DFT results

Within an optimally tuned hybrid (PBE-based, with a spin-orbit correction), Zn2As2O7 (space group C2/m) is found to have a calculated excess of the least direct gap over the band gap, by the optimally tuned hybrid of 0.44 eV.